Calculated properties

Q: What does r2SCAN give for BaAgCuF6 (barium silver copper fluoride) [P312]?
A: The site-projected magnetic moment of Ag is 0.16 μB, the site-projected magnetic moment of Cu is 1.15 μB and the site-projected magnetic moment of F is 0.11 μB.

Q: What does r2SCAN+U give for K2TlUCl6 (potassium thallium uranium chloride) [C2/m]?
A: The site-projected magnetic moment of U is 2.71 μB.

Q: What does r2SCAN give for the Gd-Co-Hg compound Gd2Co2Hg [Cmmm]?
A: The site-projected magnetic moment of Gd is 7.26 μB, the site-projected magnetic moment of Co is -1.56 μB and the site-projected magnetic moment of Hg is 0.03 μB.

Task: estimate the r2SCAN+U+rVV10 result for KMgMnCl6 (potassium magnesium manganese chloride) [C2/c].
Answer: site-projected magnetic moment of Mn 3.79 μB

Task: estimate the r2SCAN result for AcHg2F8 [I422].
Answer: site-projected magnetic moment of Hg 0.17 μB and site-projected magnetic moment of F 0.08 μB

Q: What does r2SCAN give for Cs2Sr2NpO6 [C2/m]?
A: The site-projected magnetic moment of Np is 1.04 μB.

Q: What does r2SCAN give for the Fe-Ni-Zn compound FeNiZn2 [P4/mmm]?
A: The site-projected magnetic moment of Fe is 2.80 μB, the site-projected magnetic moment of Ni is -0.11 μB and the site-projected magnetic moment of Zn is -0.03 μB.

Task: estimate the r2SCAN result for η-carbide Mo6Fe6C.
Answer: site-projected magnetic moment of Mo -0.08 μB

Task: estimate the r2SCAN result for Rb3K2IrO6 (rubidium potassium iridium oxide) [C2/m].
Answer: site-projected magnetic moment of Ir 0.78 μB

Task: estimate the r2SCAN+U result for Tl2NpCl6 (thallium neptunium chloride) [P2_1/c].
Answer: site-projected magnetic moment of Np 2.87 μB

Task: estimate the r2SCAN result for La2Fe [C2/m].
Answer: site-projected magnetic moment of Fe 2.53 μB

Q: What does r2SCAN give for LaRhPO [P4/nmm]?
A: The site-projected magnetic moment of Rh is 0.29 μB.

Q: What does r2SCAN give for the Ti-Ni-Rh-Pt compound TiNiRhPt [Pmmm]?
A: The site-projected magnetic moment of Ti is -0.14 μB, the site-projected magnetic moment of Ni is 0.59 μB, the site-projected magnetic moment of Rh is 0.25 μB and the site-projected magnetic moment of Pt is 0.13 μB.

Q: What does r2SCAN give for the Pd-Pt-Ag compound Pd9PtAg2 [P4/mmm]?
A: The site-projected magnetic moment of Pt is 0.41 μB.

Task: estimate the r2SCAN result for SrCuBe2F8 (strontium copper beryllium fluoride) [C2/m].
Answer: site-projected magnetic moment of Cu 0.79 μB

Q: What does r2SCAN give for Rh6PdPt2 [P42/mnm]?
A: The site-projected magnetic moment of Pd is 0.04 μB and the site-projected magnetic moment of Pt is 0.04 μB.

Q: What does r2SCAN+rVV10 give for Cu2PuCl8 (copper plutonium chloride) [P-1]?
A: The site-projected magnetic moment of Cu is -0.57 μB and the site-projected magnetic moment of Pu is 3.81 μB.

Q: What does r2SCAN give for RaGdSi4N7 [P6_3mc]?
A: The site-projected magnetic moment of Gd is 6.87 μB.

Task: estimate the r2SCAN+rVV10 result for KBeCrTe3 (potassium beryllium chromium telluride) [Cmcm].
Answer: site-projected magnetic moment of Cr 3.24 μB

Task: estimate the r2SCAN result for K3PdPu2O9 [P-3m1].
Answer: site-projected magnetic moment of Pd 0.37 μB and site-projected magnetic moment of Pu 2.28 μB

Task: estimate the r2SCAN result for the Co-Ir-Ga compound CoIr4Ga3 [I4/mmm].
Answer: site-projected magnetic moment of Co 2.03 μB and site-projected magnetic moment of Ir 0.14 μB

Q: What does r2SCAN give for the Zr-Co-Ni compound Zr2Co15Ni2 [R-3m]?
A: The site-projected magnetic moment of Zr is -0.45 μB and the site-projected magnetic moment of Ni is 0.59 μB.

Task: estimate the r2SCAN+U result for Rb3Ag2UCl9 (rubidium silver uranium chloride) [C2/m].
Answer: site-projected magnetic moment of U 1.90 μB

Q: What does r2SCAN+U+rVV10 give for Li4MnBr6F [F-43m]?
A: The site-projected magnetic moment of Mn is 4.16 μB and the site-projected magnetic moment of Br is -0.05 μB.